First-principles data

monoclinic KCoIrCl6 (C2, no. 5); r2SCAN+U+rVV10; Co NQCC (absolute value): 88.3 MHz; highest-frequency Co NQR line: 18.9 MHz
orthorhombic BaIrSi2 (C222_1, no. 20); r2SCAN; plasma frequency ω_p: 1.27 eV; v_F,rms: 1.80 ×10⁵ m/s; λ × ρ_0: 57.4 ×10⁻¹⁶ Ω m²; minimum plasma energy ħω_p: 1.07 eV; largest principal plasma frequency: 1.52 eV; resistivity scaling figure of merit ρλ for the best axis: 42.2 ×10⁻¹⁶ Ω m²
Cu13Si2 (P-1); r2SCAN; EFG V_zz (Si): 1.28 ×10²¹ V/m²; η of the EFG at Si: 0.47
tetragonal GaAl2As3 (I-4m2, no. 119), under uniaxial strain of -1% in the [001] direction; PBEsol; average volume per atom: 22.7 Å3/atom
tetragonal Ba2Zn4GaSi3 (P-4m2, no. 115), neutral zinc monovacancy, Wyckoff site 2g, x = 0, y = 0.5, z = 0.63, zinc-rich environment; r2SCAN (remark: ends as Ga on Zn's site beside a vacancy of Ga); defect formation enthalpy ΔH_f: 0.38 eV
orthorhombic AuScO3 (Cmmm, no. 65); r2SCAN; ΔE_hull: 49 meV per atom; cohesive energy per atom: 5.16 eV/atom; density: 7.49 g/cm^3; formation energy with SOC: -1.984 eV/atom
monoclinic Ca3Ga2N4 (C2/c, no. 15), neutral nitrogen monovacancy, 8f position, fractional coordinates 0.16, 0.08, 0.57, nitrogen-rich environment; r2SCAN; defect formation enthalpy ΔH_f: 3.27 eV
tetragonal Ti4Ga3Hg (I4/mmm, no. 139), at the lattice parameters of Ti4Cu3Hg; PBEsol; calculated band gap: 0.00 eV
orthorhombic LiSi7B6 (Cmce, no. 64); r2SCAN; magnetic moment per atom: 0.00 Bohr magnetons per atom
hexagonal La5Sn3O (P6_3/mcm, no. 193); r2SCAN; EFG V_zz (Sn): 10.7 ×10²¹ V/m²; η of the EFG at Sn: 0.40; EFG V_zz (O): 0.80 ×10²¹ V/m²; η of the EFG at O: 0.00; O NQCC (absolute value): 0.494 MHz; highest-frequency O NQR line: 0.148 MHz
orthorhombic LiClO4 (Pnma, no. 62), conduction-band electrons; HSE06 + spin-orbit coupling; Seebeck coefficient S at T = 600 K and doping concentration 1e+18 cm⁻³: -553 μV/K; Seebeck coefficient S at T = 600 K and doping concentration 1e+19 cm⁻³: -356 μV/K; Seebeck coefficient S at T = 600 K and doping concentration 1e+20 cm⁻³: -172 μV/K; Seebeck coefficient S at T = 600 K and doping concentration 1e+21 cm⁻³: -55 μV/K
orthorhombic ordered Hf0.5Ti0.5NbO4 (Imm2, no. 44); HSE06; electronic density of states near the Fermi level (within about 0.4 eV): 0.383 states/eV per atom
triclinic Bi3AsO7 (P-1, no. 2); r2SCAN shifted to the HSE06 gap; direct-transition absorption onset at α = 1 × 10⁴ cm⁻¹: 3.91 eV; calculated onset–gap separation (E_onset − E_gap): 0.47 eV; direct-transition absorption onset at α = 10 × 10⁴ cm⁻¹: 4.09 eV; direct absorption coefficient at 589 nm: 0.00 per μm; maximum theoretical PV efficiency for a 0.5-micrometer-thick absorber (direct absorption only): 0.4 %
AlCrZr12N16 (P4/mmm), wavelength: 555, thickness: 200; PBEsol, from the optical spectrum; plasma frequency ω_p of the free electrons: 4.03 eV
trigonal LuAgMo2O8 (P-3m1, no. 164); AM05; m_e*: 2.02 m0
Ca2In2S5, ultrathin sheet, double layer, interlayer rotation 180°, S–S eclipsed across the interface; rVV10; calculated band gap: 0.59 eV
TiVCoAl (F-43m); r2SCAN; T_Curie: 912 K; mean-field ordering temperature: 1110 K; θ_CW: 1100 K; magnon stiffness: 690 meV Å²; A_exch: 15 pJ/m
beta-NiB4O7, temperature: 600 K; r2SCAN+U; frequency below which phonons contribute 50% of κ_L in 100 nm grains: 153 cm-1; frequency below which phonons contribute 90% of κ_L in 100 nm grains: 599 cm-1
hexagonal La3CdAlS7 (P6_3, no. 173); r2SCAN; electron eff. mass (ab plane): 1.0 m0; electron effective mass along c: 2.4 m0
LiMgCl3 (C2/m); r2SCAN shifted to the HSE06 gap; long-wavelength index of refraction: 1.70; ε_∞: 2.88; refractive index n (λ = 589 nm): 1.72; birefringence in the long-wavelength limit: 0.005; birefringence at a wavelength of 589 nm: 0.006; constringence: 51
monoclinic Sr2Pd2Zn3 (C2/m, no. 12); r2SCAN; plasma frequency ω_p: 4.29 eV; v_F,rms: 5.86 ×10⁵ m/s; λ × ρ_0: 16.8 ×10⁻¹⁶ Ω m²; minimum plasma energy ħω_p: 3.48 eV; largest principal plasma frequency: 4.68 eV; resistivity scaling figure of merit ρλ for the best axis: 14.5 ×10⁻¹⁶ Ω m²
orthorhombic TaTiCo6 (Cmmm, no. 65); PBEsol+DMFT; long-time d-shell moment in the paramagnet (maximum over sites): 0.435 Bohr magnetons; ratio of the quasiparticle effective mass to the band mass: 1.657
Ti6MoRu (I4/mmm); r2SCAN; average interband dielectric loss factor ε″ over the 800–2500 nm band: 43
trigonal Ag2Sc2TiS6 (P-31m, no. 162), p-type conduction; r2SCAN + spin-orbit coupling (remark: The undoped crystal's own electrons and holes change the coefficient by 10 μV/K or more up to 10¹⁸ per cm³ at 600 K and up to 10¹⁹ at 900 K, and the second set's often at heavier doping and lower temperature too. Those values hang on the gap, and on giving electrons and holes the same relaxation time. r2SCAN usually makes a gap too narrow. HSE06 gives these bands a gap of 1.23 eV); Seebeck coefficient S at T = 300 K and doping concentration 1e+18 cm⁻³: 493 μV/K; Seebeck coefficient S at T = 300 K and doping concentration 1e+19 cm⁻³: 308 μV/K; Seebeck coefficient S at T = 300 K and doping concentration 1e+20 cm⁻³: 180 μV/K; Seebeck coefficient S at T = 300 K and doping concentration 1e+21 cm⁻³: 64 μV/K